Computed values

Task: estimate the rSCAN result for FeGe2 in P42/mnm.
Answer: conventional cell volume (6 atoms) 97.94 Å³ and volume per atom 16.32 Å³

Task: estimate the r²SCAN+rVV10 result for Li2 Pm1 Tl1 in Fm-3m.
Answer: conventional cell volume 328.0 Å³ and number of atoms in the cell 16

Q: What does PBEsol give for Cd1 H6 Sr2 in P-3m1?
A: The conventional cell volume (9 atoms) is 108.9 Å³ and the volume per atom is 12.10 Å³.

Q: What does MACE-MPA-0 (machine-learned potential) give for In1 N7 Sc6 in Immm?
A: The conventional cell volume (28 atoms) is 327.1 Å³.

Task: estimate the r²SCAN result for In2 N1 P1 in R3m.
Answer: conventional cell volume (hexagonal axes, 12 atoms) 244.8 Å³

Q: What does PBEsol give for Ru1 Ta5 W4 in P4/mmm?
A: The conventional cell volume (10 atoms) is 163.1 Å³.

Task: estimate the PBEsol result for Cu4Mn4PAs3 in Amm2 (remark: not the ground state).
Answer: conventional cell volume (24 atoms) 312.7 Å³ and volume per atom 13.03 Å³

Task: estimate the PBEsol result for Ca1 Co1 Ni1 Si2 in Imma.
Answer: conventional cell volume 585.8 Å³ and number of atoms in the cell 40